optB88-vdW run on TiCrB3 [Cmcm] (remark: other calculations of this phase find no net moment) finished: net magnetic moment = 1.09 μB per formula unit
r2SCAN run on Sr2LaAlO5 [Fmmm] finished: M_tot per f.u. = 0.00 Bohr magnetons